Calculated properties

At the r2SCAN level, Au4 Ga3 Y2 Zn1 (P-4m2, no. 115) shows an ε_2^inter(3 eV) of 9.1 and an ε_2^inter(5 eV) of 7.5.

At the r2SCAN level, Pd5 S1 Sc1 (P4/mmm, no. 123) shows an ε_2^inter(3 eV) of 14 and an ε_2^inter(5 eV) of 8.2.

At the r2SCAN level, Ge3 Sc1 (Pm-3m, no. 221) shows an ε_2^inter(3 eV) of 17 and an ε_2^inter(5 eV) of 7.3.

According to r2SCAN, La1 Sn2 Zn1 (P4/nmm, no. 129) has an ε_2^inter(3 eV) of 19 and an ε_2^inter(5 eV) of 7.0.

At the r2SCAN level, Ag2 Ca4 Rh1 (R-3m, no. 166) shows an ε_2^inter(0.5 eV) of 80, an ε_2^inter(0.75 eV) of 75, an ε_2^inter(1 eV) of 33, an ε_2^inter(1.25 eV) of 17, an ε_2^inter(1.5 eV) of 15 and an ε_2^inter(2 eV) of 11.

According to r2SCAN, Al1 Au8 Ge2 (Immm, no. 71) has an ε_2^inter(3 eV) of 9.9 and an ε_2^inter(5 eV) of 5.6.

At the r2SCAN level, Cu1 Rh3 Zr2 (P-3m1, no. 164) shows an ε_2^inter(3 eV) of 19 and an ε_2^inter(5 eV) of 13.

According to r2SCAN, Al2 Cu2 Pd1 Pt1 Zr2 (P-4m2, no. 115) has an ε_2^inter(3 eV) of 11 and an ε_2^inter(5 eV) of 14.

At the r2SCAN level, Gd1 Ni1 P1 (P6₃/mmc, no. 194) shows an ε_2^inter(0.5 eV) of 26, an ε_2^inter(0.75 eV) of 11, an ε_2^inter(1 eV) of 11, an ε_2^inter(1.25 eV) of 17, an ε_2^inter(1.5 eV) of 17 and an ε_2^inter(2 eV) of 11.

At the r2SCAN level, Ag1 Pd9 Ti2 (P4/mmm, no. 123) shows an ε_2^inter(3 eV) of 21 and an ε_2^inter(5 eV) of 6.0.

At the r2SCAN level, Ag2 Zn3 (Immm, no. 71) shows an ε_2^inter(0.5 eV) of 93, an ε_2^inter(0.75 eV) of 49, an ε_2^inter(1 eV) of 32, an ε_2^inter(1.25 eV) of 15, an ε_2^inter(1.5 eV) of 9.4 and an ε_2^inter(2 eV) of 12.

At the r2SCAN level, Ga9 Pt2 Tb3 (Immm, no. 71) shows an ε_2^inter(0.5 eV) of 34, an ε_2^inter(0.75 eV) of 29, an ε_2^inter(1 eV) of 33, an ε_2^inter(1.25 eV) of 31, an ε_2^inter(1.5 eV) of 29 and an ε_2^inter(2 eV) of 24.